Formula, Space group, Method, N-type doping limit below G0W0's conduction-band bottom [eV]
chalcopyrite LiInTe2, I-42d, "r²SCAN+rVV10 for the defects, against the other code's G0W0 band edges", 0.24